We ran a calculation of effective masses (r2SCAN on HSE06's structure, without spin-orbit coupling) on RbCO<sub>2</sub>N<sub>4</sub> (C2/c, monoclinic) and found that its vertical energy gap from the conduction band edge to the next band up is 0.25 eV, its smallest separation ΔE<sub>min</sub> to the next band for near-edge hole states is 0.00 eV, its effective hole mass m<sub>h</sub>* along the direction of smallest mass is 20.69 m_0, its splitting between the spin-up and spin-down valence band maxima is 0.00 eV and its splitting between the top two valence bands at the VBM is 0.11 eV.